monoclinic SrYNiTe3 in C2/m, no. 12 was studied in r²SCAN+rVV10, where its electric field gradient (EFG) Vzz at strontium nuclei equals -2.37 ×10²¹ V/m², its EFG asymmetry parameter η at the Sr site equals 0.63, its Sr quadrupolar coupling constant CQ (absolute value) equals 17.5 MHz, its max. NQR freq. (Sr) equals 2.82 MHz, its electric field gradient (EFG) Vzz at nickel nuclei equals 11.2 ×10²¹ V/m² and its EFG asymmetry parameter η at the Ni site equals 0.22.
triclinic GaPSeS3 in P1, no. 1 was studied in r²SCAN, where its largest component of the Pockels tensor equals 5.89 pm/V, its maximum n³r equals 78.7 pm/V and its maximum n³r/ε with ε along the applied field equals 9.57 pm/V.
CaNb2O6 (010) [Pbcn] deposited on Sr3P2O8 (01-12) [R-3m] was studied in r²SCAN+rVV10, where its ideal work of separation equals 1.29 J m-2, its shortest interatomic distance across the interface equals 2.21 Å and its interface dipole potential step ΔV equals 1.50 eV.
Within Stillinger-Weber (force field), rhombohedral Zn2STe in R3m, no. 160 (applied [0001]–[1-100] shear of +5.4%) is found to have a minimum optical phonon frequency ω_min at the Γ point (imaginary modes negative) of 43.35 cm-1.
orthorhombic CaRhBi in Pnma, no. 62 was studied in r²SCAN (remark: metallic, and in good metals electrons carry most of the heat), where its B/G equals 2.95, its longitudinal sound velocity equals 3.69 km/s, its shear sound velocity equals 1.78 km/s, its average speed of sound equals 2.00 km/s, its Debye temperature (ΘD) equals 209 K and its amorphous limit of the lattice thermal conductivity equals 0.50 W m⁻¹ K⁻¹.
LaMgAuIn in F-43m was studied in r²SCAN, where its density of states at the Fermi level with spin-orbit coupling equals 0.38 per eV per atom.
La5Ni6Al11 in Cmmm was studied in r²SCAN, where its La 5d partial density of states at the Fermi level per eV per La atom equals 0.47, its La 4f partial density of states at the Fermi level per eV per La atom equals 0.052, its Ni 3d partial density of states at the Fermi level per eV per Ni atom equals 0.27 and its Al 3p partial density of states at the Fermi level per eV per Al atom equals 0.24.
Ti3CN2 in Cm was studied in r²SCAN, where its volumetric mass density equals 5.057 g/cm³, its avg. NN distance rNN equals 2.130 Å, its unit-cell edge length a equals 7.378 Å, its b-axis length equals 2.940 Å, its unit-cell edge length c equals 5.770 Å and its lattice parameter β (conventional cell) equals 105.5 deg.
monoclinic Sn4Ge2S3Te3 in P2/m, no. 10 was studied in GGA-PBEsol, where its formation energy from the elements equals -0.21 eV per atom.
Holes in AgNbO3 in Pm-3m was studied in HSE06+SOC, where its S at carrier concentration 1e+18 cm⁻³ and T = 600 K equals 778 uV/K, its S at carrier concentration 1e+19 cm⁻³ and T = 600 K equals 580 uV/K, its S at carrier concentration 1e+20 cm⁻³ and T = 600 K equals 384 uV/K and its S at carrier concentration 1e+21 cm⁻³ and T = 600 K equals 207 uV/K.
A neutral Se vacancy in HgCdSe2 in Pmn21 (site 2a at 0 0.08 0.62, Se-rich) was studied in r²SCAN+rVV10, where its formation energy of the unrelaxed defect equals 1.99 eV and its change in total magnetic moment equals 0.0 μB.
Within r²SCAN+rVV10, hexagonal bismuth tellurochloride in P63mc, no. 186 is found to have a phonon free energy Fph(50 K) of 17 meV per atom, a phonon free energy Fph(100 K) of 9 meV per atom, a phonon free energy Fph(200 K) of -21 meV per atom, a phonon free energy Fph(298 K) of -63 meV per atom, a phonon free energy Fph(600 K) of -237 meV per atom and a phonon free energy Fph(1000 K) of -528 meV per atom.
Within r²SCAN, orthorhombic BaRh2Ge4S6 in Pbca, no. 61 is found to have an elastic modulus c11 of 179 GPa, an elastic modulus c12 of 29.5 GPa, an elastic modulus c13 of 32.7 GPa, an elastic modulus c22 of 189 GPa, an elastic modulus c23 of 30.7 GPa and an elastic modulus c33 of 164 GPa.
Within rMS-RPBEl, orthorhombic CeGa in Cmcm, no. 63 ((001)-plane biaxial strain: +1%) is found to have a magnetic moment per atom of 0.56 μB per atom.
Within HSE, cubic SrLaAuGe in F-43m, no. 216 is found to have a theoretical E_gap with SO coupling of 0.00 eV.
Within r²SCAN+rVV10 with HSE06 band edges, the LaYO3 (100) [Pnma]/AlGaAs2 (001) [P-4m2] [zincblende (100)] heterojunction is found to have a valence band offset Ev(LaYO3) − Ev(AlGaAs2) of -3.07 eV.